Computed values

Calculations on C8H7ClO2Ru (P-1, #2) with HSE06+D3(BJ) yield a calculated band-gap energy of 3.99 eV.

Calculations on In2Zn4O7 (P63/mmc, #194) with TASK yield a calculated band-gap energy of 1.92 eV.